Calculated properties

1. intermetallic V4MoPt5 (P4/mmm): r2SCAN meta-GGA energy above the hull (EAH) 44 meV/atom, atomization energy per atom 5.84 eV per atom, DOS at the Fermi level 0.80 per eV per atom, band-structure Sommerfeld coefficient γ_band 18.9 mJ/(mol K²), calculated density 14.67 g/cm3, spin-orbit-corrected formation energy per atom -0.564 eV per atom
2. Zr3ZnC2 (zirconium zinc carbide) (P63/mmc): r2SCAN meta-GGA energy above the hull (EAH) 65 meV/atom, atomization energy per atom 6.38 eV per atom, DOS at the Fermi level 0.41 per eV per atom, band-structure Sommerfeld coefficient γ_band 5.76 mJ/(mol K²), calculated density 6.36 g/cm3